DFT results

With r2SCAN meta-GGA, we obtain for Au6Ag2Pd3 in C2/m, no. 12 a calculated band gap with spin-orbit coupling of 0.00 eV.
With r2SCAN+U, we obtain for Fe2Ca3Si4O14 in C2/c, no. 15 an energy of formation of -2.9 eV per atom.
With DFT (PBEsol), we obtain for N(O) (site 1 of 3) in ReCoSr2O6 in P21/c, no. 14 (site fraction 1/24) (remark: not the ground state) a substitution energy of 2.5 eV.
With r2SCAN meta-GGA, we obtain for Sc2YN3 in P-3m1, no. 164 a gap slope with pressure of -9.8 meV/GPa, a calculated gap slope with log volume of 1.90 eV, a calculated least direct gap slope with log volume of 2.19 eV and a hydrostatic bulk modulus of 194 GPa.
Calculations on the Sc3As2Se (100) surface in Immm, no. 71 (7.6 Å thick layer) with rMS-RPBEl (remark: doubtful: it includes the strain energy of another functional's geometry) yield a surface energy of 1.1 J/m².
Calculations on In6P2As3Sb in Pmm2, no. 25 with DFT (PBEsol) yield a volume of 28 Å³ per atom.
With MACE-MPA-0 (machine-learned potential), we obtain for BiTaSrO6 in P312, no. 149 a bulk modulus of 77 GPa.
Calculations on a titanium disilicide (111) [Fddd]/6H silicon carbide (10-10) stack with r2SCAN+rVV10 (remark: this method failed a lab check: work of separation) yield a work of separation of 2.72 J/m².
With DFT (PBEsol), we obtain for AlPtTa in F-43m, no. 216 (lattice parameters set to TaPtGa values) a calculated smallest direct gap of 0.561 eV.
Calculations on Sc8Ge3SeS4 in R-3m, no. 166 with r2SCAN meta-GGA yield a volume of 19 Å³ per atom.
With HSE06+SOC, we obtain for n-type conduction in Hg3Cs2S4 in Ibam, no. 72 a highest power factor over relaxation time (300 K) of 2.3 ×10¹⁰ W/(m K² s), a highest power factor over relaxation time (600 K) of 6.1 ×10¹⁰ W/(m K² s) and a highest power factor over relaxation time (900 K) of 11 ×10¹⁰ W/(m K² s).
With PET-OMat-S (machine-learned potential), we obtain for Pb(Sn) in ζ-Sn3Cu10 in P63/m, no. 176 (site fraction 1/6) a substitution energy of 0.8 eV.
Calculations on SnPd5Zr in P4/mmm, no. 123 with r2SCAN meta-GGA yield a permittivity at 633 nm (ε1) of 3.2 and a permittivity at 633 nm (ε2) of 41.
Calculations on valence-band holes in tristrontium tetraphosphate in P-1, no. 2 with r2SCAN+SOC (remark: The holes are so heavy that they may hop rather than move in bands, which the calculation assumes) yield a Seebeck coefficient at 300 K (doping 1e+18 per cm³) of 716 μV/K, a Seebeck coefficient at 300 K (doping 1e+19 per cm³) of 517 μV/K and a Seebeck coefficient at 300 K (doping 1e+20 per cm³) of 317 μV/K.
Calculations on In2Ag3Ni in P2/m, no. 10 with HSE06 hybrid DFT yield a calculated band gap of 0.0 eV.
Calculations on dizirconium carbide in P42/mnm, no. 136 with r2SCAN meta-GGA yield a volume of 17 Å³ per atom.
Calculations on Ag3F in Pmm2, no. 25 with r2SCAN meta-GGA yield a mean Bader charge (Ag) of 0.25 e and a mean Bader charge (F) of -0.74 e.
Calculations on HgCdTeSe in R3m with QSGW yield a least direct gap by QSGW of 0.66 eV.
Calculations on amorphous Si–Ca–Ti–O (20.9 at.% Si, 14.1 at.% Ca, 3 at.% Ti and 62 at.% O) with r2SCAN+rVV10 (remark: a learned potential made the glass; this method failed its lab check; its conductivities tend to be low) yield a Allen-Feldman thermal conductivity (100 K) of 0.441 W/(m K), a Allen-Feldman thermal conductivity (150 K) of 0.595 W/(m K), a Allen-Feldman thermal conductivity (200 K) of 0.694 W/(m K), a Allen-Feldman thermal conductivity (250 K) of 0.762 W/(m K), a Allen-Feldman thermal conductivity (400 K) of 0.877 W/(m K) and a Allen-Feldman thermal conductivity (500 K) of 0.918 W/(m K).
Calculations on K3B5O8(OH)2 in Fdd2 with r2SCAN+SOC yield a valence spin splitting of 0.00 meV and a conduction spin splitting of 0.00 meV.
Calculations on NpTm3Tl3S8 in R-3m, no. 166 with r2SCAN+rVV10 yield an energy of formation of -1.7 eV per atom.
With r2SCAN with HSE06 band edges, we obtain for V(Cu) in CuBi2KS4 in Cmc21, no. 36 (remark: further charges may be stable) a unpaired electrons (charge 0) of 1 and a unpaired electrons (charge -1) of 0.00.
With r2SCAN+rVV10, we obtain for MnSbSe2Br in Pnma (at 300 K) a frequency below which heat is carried in 100 nm grains (50%) of 37 cm-1 and a frequency below which heat is carried in 100 nm grains (90%) of 115 cm-1.
With r2SCAN meta-GGA, we obtain for amorphous TiCuB (atomic ratio Ti:Cu:B = 50:29:21) (remark: a learned potential made the glass) a harmonic heat capacity (500 K) of 0.526 J/(g K) and a harmonic heat capacity (600 K) of 0.536 J/(g K).